Calculated properties

B1 Ni4 Y1 (P6/mmm, No. 191), +1% biaxial strain in the (0001) plane | DFT (r2SCAN) | average volume per atom: 12.3 Å³/atom
YbOs2P2 (I4/mmm) | DFT (r2SCAN) | interband ε2 at 0.5 eV: 28 | interband ε2 at 0.75 eV: 39 | interband ε2 at 1 eV: 27 | interband ε2 at 1.25 eV: 18 | interband ε2 at 1.5 eV: 16 | interband ε2 at 2 eV: 11
Bi3 Ca1 O13 P3 (P2_1/m, No. 11) | DFT (r2SCAN) | me*[010]: 0.76 m_e | electron effective mass me* at 15° from the (001) normal: 2.8 m_e | effective mass mn* for electrons 15° away from the a axis: 7.7 m_e
Ba1 Co1 F1 O4 P1 (P2_12_12_1, No. 19) | r²SCAN+U | average Bader charge of Ba: 1.71 e | average Bader charge of Co: 1.45 e | average Bader charge of P: 3.87 e | average Bader charge of O: -1.55 e | average Bader charge of F: -0.83 e
BiSb3O9 (P21/m), Si on Sb's site, site 4f at 0.47 0.01 0.7 | r²SCAN with HSE06 band edges | number of unpaired electrons in the +2 charge state: 1 | number of unpaired electrons in the +1 charge state: 0.00 | number of unpaired electrons in the 0 charge state: 1 | number of unpaired electrons in the -1 charge state: 0.00
Ca3 Gd1 Sb3 (Cc, No. 9), 121Sb Mössbauer spectrum | r²SCAN+rVV10 | ⟨δ⟩ relative to InSb: 1.46 mm/s
As2Se3 (arsenic(III) selenide) (Pnma, No. 62), H_{i} defect | r²SCAN+rVV10 with HSE06 band edges (remark: The perfect crystal gains by a distortion that a defect or a carrier set off in another calculation, so it is probably unstable at 0 K, and these numbers are for the undistorted form) | E(+/−) - E_VBM: 0.88 eV | E_CBM - E(+/−): 0.40 eV
In3 S6 Sc1 (R32, No. 155), R32 order with 50% unlike pairs | revTPSS (remark: doubtful: it includes the strain energy of another functional's geometry) | enthalpy of formation: -0.91 eV per atom
Ir1 Ru1 W2 (Pmma, No. 51) | DFT (r2SCAN) | average volume of tungsten atoms by Bader partitioning: 13.6 Å3 | average volume of ruthenium atoms by Bader partitioning: 15.1 Å3 | average volume of iridium atoms by Bader partitioning: 17.0 Å3
Bi2 Br1 Ho1 O4 (P4/mmm, No. 123) | DFT (r2SCAN) | wavenumber ν̃ of the most intense IR line: 269 1/cm | highest infrared intensity among the vibrational modes: 4401 km/mol | infrared intensity sum: 6926 km/mol | highest polar LO phonon frequency: 542 1/cm
TlCd(NO2)3 (R3), Tl vacancy, in equilibrium with the phases into which the crystal would decompose | r²SCAN with HSE06 band edges (remark: further charges may be stable) | defect formation energy with EF halfway between the VBM and CBM: 0.27 eV
CdHg2Zn2S5 (R3m) | Stillinger-Weber (force field) | lowest q = 0 optical phonon frequency ν_opt (minus sign if imaginary): 38.84 1/cm
Cl6 Ni1 Ru1 (R-3, No. 148), u: 6.5, double counting: following, kelvin: 600 | PBEsol+DMFT at 600 K with U = 6.5 eV, paramagnetic | largest screened local moment along one axis from paramagnetic DMFT: 1.80 Bohr magnetons | highest DMFT-calculated instantaneous local moment along the quantization axis: 2.11 Bohr magnetons
Ge1 Rh1 Sr2 (R3m, No. 160) | r²SCAN+rVV10 | 11 component of the elastic stiffness tensor in Voigt notation: 69.7 GPa | 12 component of the elastic stiffness tensor in Voigt notation: 39.6 GPa | 13 component of the elastic stiffness tensor in Voigt notation: 9.9 GPa | 33 component of the elastic stiffness tensor in Voigt notation: 38.4 GPa | 44 component of the elastic stiffness tensor in Voigt notation: 3.8 GPa | 14 component of the elastic stiffness tensor in Voigt notation: 1.6 GPa
Al2 Cl8 In1 Rb1 (R-3, No. 148) | r²SCAN + spin-orbit coupling | hole-band spin splitting: 0.00 meV | valence-band spin-splitting coefficient α: 0.00 eV Å | conduction-electron spin splitting: 0.00 meV | conduction-band spin-splitting coefficient α: 0.00 eV Å
C2 Cs3 Na1 O6 (P-3m1, No. 164) | DFT (r2SCAN) | energy above the convex hull: 40 meV per atom | energy of cohesion: 4.79 eV per atom | ρ: 4.05 g/cc
GeAs (R3m) | r²SCAN+rVV10 | DOS at EF: 0.023 per eV per atom
Ge1 S1 Se7 Sn3 (Cm, No. 8), isolated sheet, 2 layers | r²SCAN+D3(BJ) | harmonic mean of the directional hole effective masses: 0.327 m_e
As4 Hf3 Pd4 (Pm, No. 6), holes | HSE06 + spin-orbit coupling | S (900 K, doping 1e+18 cm⁻³): 0 uV/K | S (900 K, doping 1e+19 cm⁻³): 1 uV/K | S (900 K, doping 1e+20 cm⁻³): 9 uV/K | S (900 K, doping 1e+21 cm⁻³): 42 uV/K
Sr(NO3)2 (strontium dinitrate) (Fdd2, No. 43) | DFT (r2SCAN) | 2p-projected electron count per N site in the occupied bands: 1.8 | DOS-weighted average of E − E_VBM over occupied N 2p states: -7.61 eV | 2p-projected electron count per O site in the occupied bands: 4.5 | DOS-weighted average of E − E_VBM over occupied O 2p states: -2.95 eV
O8 P2 V1 Zr1 (C2/m, No. 12) | r²SCAN+U | CBM effective mass: 2.70 m_e
Pbcn Mo2C(010) on Fd-3m HfW2(111) | r²SCAN+rVV10 | W_sep: 5.37 J m⁻² | minimum atom–atom distance between film and substrate: 2.17 Å | work function difference (Mo2C minus HfW2): -0.908 eV
Ac3 K3 S8 Zr1 (R-3m, No. 166) | hybrid DFT (HSE06) | calculated smallest valence-to-conduction band separation at the same k-point: 3.10 eV | calculated Eg^SOC: 3.04 eV | calculated smallest same-k valence-to-conduction gap with SOC: 3.04 eV
YSc5As6 (C2/m) | DFT (r2SCAN) | average volume per atom: 21.2 Å³/atom
Ag1 F3 Rb1 (Pm-3m, No. 221) | DFT (r2SCAN) | ρ: 5.05 g/cc | energy relative to competing phases: -31 meV per atom | energy of cohesion: 3.30 eV per atom | D(EF): 0.28 per eV per atom
RaMoO4 (P21/c) | r²SCAN+U | bulk modulus B0: 36 GPa
chromium orthovanadate-III, (112) surface plane, terminated by 2 O, with O beneath, from the bulk band edges | hybrid DFT (HSE06) | valence band maximum below the vacuum level: 8.42 eV
Cr1 Ni4 Ru1 (C2/m, No. 12) | DFT (r2SCAN) | Ni–Ru nearest-neighbor distance: 2.49 Å | Cr–Ni nearest-neighbor distance: 2.50 Å
Cu4 Ga3 Sn1 Sr2 (P-4m2, No. 115) | DFT (r2SCAN) | interband ε2 at 3 eV: 5.5 | interband ε2 at 5 eV: 5.6
Hf1 O3 Zn1 (R3c, No. 161) | hybrid DFT (HSE06) | calculated energy band gap: 5.34 eV
Po1 Ra1 (Fm-3m, No. 225), temperature: 300, mass of: Po, mass: 127.6 | Boltzmann equation in r²SCAN, with Po's mass set to 127.6 | relative coherence contribution to the lattice thermal conductivity at 300 K (BTE, r2SCAN, one element's mass changed): 0.53 % | Γ_4ph/Γ_total of heat-carrying phonons at 300 K (r2SCAN, BTE, mass of one element changed): 17.6 % | mean free path Λ50 at which the normalized cumulative κ_lat reaches 0.5 (r²SCAN BTE, one element's mass modified, T = 300 K): 31.5 nm | lattice thermal conductivity along the a axis at 300 K from the Boltzmann transport equation in r2SCAN with the atomic mass of one element changed: 4.42 W m⁻¹ K⁻¹ | b-direction κph at 300 K from the Peierls–Boltzmann equation at the r²SCAN level, with one element assigned a different atomic mass: 4.42 W m⁻¹ K⁻¹ | lattice thermal conductivity along the c axis at 300 K (BTE, r2SCAN, one element's mass modified): 4.42 W m⁻¹ K⁻¹
S8 Ti5 (Cm, No. 8) | r²SCAN+rVV10 | slope of ln(magnetic moment) vs. ln(volume): 3.64 | incompressibility K: 49.0 GPa